Computed values

Cd2O17P6 (P21/c), interstitial lithium, at the chemical potential limit most favorable to the defect; r2SCAN with HSE06 band edges (remark: further charges may be stable; By its imaginary polar vibration the perfect crystal would distort at 0 K, and these numbers are for the undistorted form); formation energy with Fermi level in mid gap 0.53 eV
alpha-SeSn, thulium replacing tin, at the chemical potential limit most favorable to the defect; r2SCAN+rVV10 with HSE06 band edges; formation energy with Fermi level in mid gap 1.08 eV
2H-CSi (P63mc), nitrogen replacing carbon, at the chemical potential limit most favorable to the defect; r2SCAN with HSE06 band edges (remark: further charges may be stable); formation energy with Fermi level in mid gap 0.42 eV
InO12P2STa (Cc), indium-on-tantalum antisite, at the chemical potential limit most favorable to the defect; r2SCAN with HSE06 band edges (remark: further charges may be stable); formation energy with Fermi level in mid gap 0.73 eV
AsSbSe2Te (R3m), tin replacing antimony, at the chemical potential limit most favorable to the defect; r2SCAN+rVV10 with HSE06 band edges; formation energy with Fermi level in mid gap 0.12 eV
α-HgS, fluorine replacing sulfur, at the chemical potential limit most favorable to the defect; r2SCAN+rVV10 with HSE06 band edges; formation energy with Fermi level in mid gap 0.75 eV
Al2Fe3Si3 (P-1), antimony replacing silicon, Wyckoff position 2i (0.46, 0.59, 0.65), at the chemical potential limit that most favours the defect; r2SCAN with HSE06 band edges; formation energy with Fermi level in mid gap 1.93 eV
Br4CuLi2Na (I-42m), magnesium replacing copper, reservoirs: phases into which the host would decompose; r2SCAN+rVV10 with HSE06 band edges (remark: further charges may be stable); formation energy with Fermi level in mid gap 1.85 eV
Mg2N2Zn (I4/mmm), nitrogen-on-zinc antisite, reservoirs: phases into which the host would decompose; r2SCAN with HSE06 band edges (remark: further charges may be stable); formation energy with Fermi level in mid gap 1.72 eV
Cd7Te8Zn (F-43m), lithium replacing zinc, at the chemical potential limit most favorable to the defect; r2SCAN+rVV10 with HSE06 band edges; formation energy with Fermi level in mid gap -0.01 eV
P2Sr2Zn (Ibam), zinc-on-strontium antisite, at the chemical potential limit most favorable to the defect; r2SCAN+rVV10 with HSE06 band edges (remark: further charges may be stable); formation energy with Fermi level in mid gap 1.60 eV
thortveitite-type In2O7Si2, erbium replacing indium, at the chemical potential limit most favorable to the defect; r2SCAN with HSE06 band edges; formation energy with Fermi level in mid gap 0.09 eV
O4PTb (I41/amd), carbon replacing oxygen, at the chemical potential limit most favorable to the defect; r2SCAN with HSE06 band edges (remark: further charges may be stable); formation energy with Fermi level in mid gap 4.33 eV
CsHoTe3Zn (Cmcm), erbium replacing holmium, at the chemical potential limit most favorable to the defect; r2SCAN+rVV10 with HSE06 band edges; formation energy with Fermi level in mid gap -0.01 eV
As7Ga8P (F-43m), carbon replacing arsenic, Wyckoff position 4a at (0, 0, 0), chemical potentials most favourable to the defect; r2SCAN with HSE06 band edges; formation energy with Fermi level in mid gap 1.43 eV
monoclinic Cu2S3Si (Cc), fluorine replacing sulfur, Wyckoff position 4a at (0.38, 0.24, 0.62), chemical potentials most favourable to the defect; r2SCAN with HSE06 band edges; formation energy with Fermi level in mid gap 1.75 eV
BeCd3Te4 (I-42m), cadmium-on-tellurium antisite, at the chemical potential limit most favorable to the defect; r2SCAN+rVV10 with HSE06 band edges; formation energy with Fermi level in mid gap 2.34 eV
Ag2CdS4Si (Pmn21), strontium replacing silver, at the chemical potential limit most favorable to the defect; r2SCAN with HSE06 band edges (remark: further charges may be stable); formation energy with Fermi level in mid gap 1.46 eV
Nb2O4Sr (Pbcm), interstitial hydrogen, at the chemical potential limit most favorable to the defect; r2SCAN with HSE06 band edges; formation energy with Fermi level in mid gap 1.32 eV
CdSe2Zn (Pmn21), cadmium vacancy, at the chemical potential limit most favorable to the defect; r2SCAN+rVV10 with HSE06 band edges (remark: further charges may be stable); formation energy with Fermi level in mid gap 1.30 eV
ScSe2 (C2/m), O on Se's site, site 4i at 0.19 0 0.72, in the growth that favours it most; r2SCAN with HSE06 band edges; formation energy with Fermi level in mid gap 0.87 eV
BaMg2P2 (P-3m1), oxygen replacing phosphorus, at the chemical potential limit most favorable to the defect; r2SCAN+rVV10 with HSE06 band edges; formation energy with Fermi level in mid gap 1.48 eV
Bi2O2S3Sr2 (C2/m), lithium replacing strontium, at the chemical potential limit most favorable to the defect; r2SCAN with HSE06 band edges; formation energy with Fermi level in mid gap 0.39 eV
HfZrO4 (P-1), interstitial H, in the growth that favours it most; r2SCAN with HSE06 band edges; formation energy with Fermi level in mid gap 0.83 eV